Calculated properties

## MnZnKCl5 (C2/c)
r2SCAN+U+rVV10 results
nearest neighbours (Zn–Cl): 2.26 Å
nearest neighbours (Mn–Cl): 2.43 Å
nearest neighbours (K–Cl): 3.06 Å

## amorphous In0.8Nb0.2O1.7 on a 4H-SiC substrate
r2SCAN with hybrid band edges results
remark: a learned potential made the glass
hole barrier: 2.227 eV

## W2Gd2O9 (P-1), at T = 300 K
r²SCAN results
frequency below which heat is carried in 100 nm grains (50%): 53 cm-1
frequency below which heat is carried in 100 nm grains (90%): 293 cm-1

## AuLa2As (Cmcm)
r2SCAN+rVV10 results
states at Fermi level with spin-orbit coupling: 0.59 per eV per atom

## HfMnSe3 (Ama2)
r2SCAN + spin-orbit coupling results
magnetic anisotropy constant: 0.020 MJ/m³
magnetic anisotropy energy: 0.015 meV per magnetic atom

## Si2Se (Cmcm)
r2SCAN+rVV10 results
bulk modulus: 40 GPa

## rhombohedral RbSmSe2(10-14)/cubic CdTe(110) interface
r2SCAN+rVV10 results
work of separation: 0.38 J/m²
shortest distance across: 2.70 Å
interface dipole: -0.77 eV

## AlGa2Sc2N5 (R3m)
GGA-PBEsol results
remark: without LO-TO splitting
top optical phonon: 706 cm⁻¹

## EuPtH6 (R-3m)
r²SCAN results
absorption of a small sphere in water (400 to 700 nm): 2.4 μm²/μm³
absorption of a small sphere in water (700 to 1350 nm): 4.5 μm²/μm³

## BaCr2O4 (Pmmn)
r²SCAN results
elongation of the equilibrium shape: 1.03
flatness of the equilibrium shape: 1.06
share of the equilibrium shape on its main form of face: 33 %
mean surface energy of the equilibrium shape: 1.15 J/m²
formation energy of a 5 nm particle: -2.505 eV per atom
sphericity of the equilibrium shape: 0.922

## CeZnAsO (P4/nmm)
r²SCAN results
nearest neighbours (Ce–O): 2.36 Å
nearest neighbours (Zn–As): 2.55 Å

## In3Te4I (C2), light: sun, lifetime: 1, gap: HSE06, bands: semilocal
AMSET (on r2SCAN's bands) results
mobility of electrons in the cell: 116.7 cm²/(V s)
mobility of holes in the cell: 31.6 cm²/(V s)

## MgGdCsS3 (Cmcm)
r2SCAN+rVV10 results
volume: 28.4 Å³ per atom

## SnIn2MgO6 (R3), n-type carriers
HSE06 + spin-orbit coupling results
Seebeck coefficient at 300 K (doping 1e+18 per cm³): -320 μV/K
Seebeck coefficient at 300 K (doping 1e+19 per cm³): -141 μV/K
Seebeck coefficient at 300 K (doping 1e+20 per cm³): -37 μV/K

## MnAs2O4 (P42/mbc)
r2SCAN+U shifted to the HSE06 gap results
onset of direct absorption at 1 per μm: 4.31 eV
theoretical onset above band gap: 0.99 eV
onset of direct absorption at 10 per μm: 4.78 eV
direct absorption at 589 nm: 0.00 per μm
efficiency of an ideal solar cell 0.5 μm thick by direct absorption: 0.4 %

## CuVO7Se2 (P21/c)
r2SCAN+rVV10 results
hole mass (along b): 6.4 m_e
hole mass (along c): 18 m_e

## CO2 phase I
r2SCAN+rVV10 results
energy of formation: -1.38 eV per atom

## PbBeNa2P2 (P3m1)
N12 results
mean electron mass: 0.44 electron masses

## In2Te2S (Imm2), n-type carriers
HSE06 + spin-orbit coupling results
Seebeck coefficient at 600 K (doping 1e+18 per cm³): -377 μV/K
Seebeck coefficient at 600 K (doping 1e+19 per cm³): -204 μV/K
Seebeck coefficient at 600 K (doping 1e+20 per cm³): -143 μV/K

## ZnHg2Se3 (Cc)
r2SCAN + spin-orbit coupling results
remark: The undoped crystal's own electrons and holes change the coefficient by 10 μV/K or more up to 10¹⁹ per cm³ at 300 K, up to 10²⁰ at 600 K and up to 10²⁰ at 900 K, and the second set's often at heavier doping and lower temperature too. Those values, of which some even have their sign reversed, hang on the gap, and on giving electrons and holes the same relaxation time. r2SCAN usually makes a gap too narrow. HSE06 gives these bands a gap of 0.47 eV
undoped conductivity over relaxation time (third, 300 K): 0.36 ×10¹⁸ per Ω m s
undoped conductivity over relaxation time (third, 600 K): 1.0 ×10¹⁸ per Ω m s
undoped conductivity over relaxation time (third, 900 K): 2.0 ×10¹⁸ per Ω m s

## PdZrSi (P21/m)
HSE results
theoretical band gap: 0.00 eV

## ordered Mg0.5Cd0.5S (Pna21)
r²SCAN results
nearest neighbours (Mg–S): 2.45 Å
nearest neighbours (Cd–S): 2.55 Å

## AgIn2Sn (P-3m1)
r²SCAN results
resistivity times mean free path along worst axis: 11.5 ×10⁻¹⁶ Ω m²

## AlCd2KF8 (P2/m)
r²SCAN results
mean electron mass: 0.56 electron masses